Computed values

With r2SCAN with HSE06 band edges, we obtain for B on Si's site in gamma-Si3N4 (Fd-3m) (site 8a at 0.12 0.12 0.12, in the growth that favours it most) an energy of defect formation with the Fermi level at the gap centre of 2.86 eV. Calculations on V_{Rb} in Cs₂RbInP₂ (Ibam) (optimal growth conditions for forming the defect) with r2SCAN+rVV10 with HSE06 band edges yield an energy of defect formation with the Fermi level at the gap centre of 0.55 eV. With r2SCAN with HSE06 band edges, we obtain for Li_{Zn} in MgZn₇O₈ (Cm) (2a site (0.58, 0, 0.67), most favorable growth conditions for the defect) (remark: further charges may be stable) an energy of defect formation with the Fermi level at the gap centre of 0.78 eV. With r2SCAN with HSE06 band edges, we obtain for F on S's site in FeAsS (P21/c) (in the growth that favours it most) an energy of defect formation with the Fermi level at the gap centre of 2.20 eV. Calculations on In on Cd's site in AgCuCdGeSe4 (I-4) (in the growth that favours it most) with r2SCAN+rVV10 with HSE06 band edges yield an energy of defect formation with the Fermi level at the gap centre of 0.25 eV. Calculations on N_{O} in CaTa₂O(P₄O₁₃)(P₂O₇) (C2/m) (Wyckoff 8j, (x, y, z) = (0.09, 0.38, 0.97), defect E_f minimized over growth conditions) with r2SCAN with HSE06 band edges yield an energy of defect formation with the Fermi level at the gap centre of 2.20 eV. With r2SCAN with HSE06 band edges, we obtain for Er_{Sc} in Sc₁₁Nb₃O₂₄ (P1) (1a site (0.04, 0.39, 0.57), most favorable growth conditions for the defect) (remark: further charges may be stable) an energy of defect formation with the Fermi level at the gap centre of 0.56 eV. Calculations on Hᵢ in KErO₂ (R3̄m) (optimal growth conditions for forming the defect) with r2SCAN with HSE06 band edges yield an energy of defect formation with the Fermi level at the gap centre of 1.47 eV. With r2SCAN+rVV10 with HSE06 band edges, we obtain for In_{Ga} in InGaS₃ (Cmc2₁) (optimal growth conditions for forming the defect) an energy of defect formation with the Fermi level at the gap centre of 0.15 eV. Calculations on Cuᵢ in cubic BAs (optimal growth conditions for forming the defect) with r2SCAN with HSE06 band edges yield an energy of defect formation with the Fermi level at the gap centre of 3.78 eV. Calculations on V_{W} in W₃MoS₈ (P6̄m2) (1a site (0, 0, 0), most favorable growth conditions for the defect) with r2SCAN+rVV10 with HSE06 band edges yield an energy of defect formation with the Fermi level at the gap centre of 3.82 eV. With r2SCAN with HSE06 band edges, we obtain for La on Sr's site in Ba3SrO4 (Cmmm) (in the growth that favours it most) (remark: further charges may be stable) an energy of defect formation with the Fermi level at the gap centre of -1.67 eV.